Computed values

formula & space group & theory & result \\
\hline
Ta12TlGe3C6Se6 & P-62m & r²SCAN & unit cell volume (28 atoms) 493.1 Å³ \\
Zr2Al & I4/mmm & PET-OMAD-S (machine-learned potential) & unit cell volume 120.8 Å³; number of formula units Z 2 \\
β-nickel monoaluminide & - & GGA-PBE & unit cell volume 24.34 Å³; number of atoms in the cell 2; volume per atom 12.17 Å³ \\
C2N2 & Pbca & r²SCAN & unit cell volume 281.1 Å³; number of atoms in the cell 16 \\
K$_2$ClBr & R$\bar{3}$m, No. 166 & MACE-MPA-0 (machine-learned potential) & unit cell volume (hexagonal axes) 420.9 Å³; number of formula units Z 3; volume per atom 35.08 Å³ \\
HfTa$_2$V$_3$N$_6$ & P$\bar{6}$m2, No. 187 & GGA-PBEsol & unit cell volume 115.1 Å³; number of atoms in the cell 12 \\
Ta$_3$Rh$_4$In & Pmma, No. 51 & r²SCAN & unit cell volume 253.6 Å³; number of formula units Z 2 \\
Li$_4$C$_3$ & C2/m, No. 12 & r2SCAN+rVV10 & unit cell volume 135.9 Å³; number of formula units Z 2; volume per atom 9.710 Å³ \\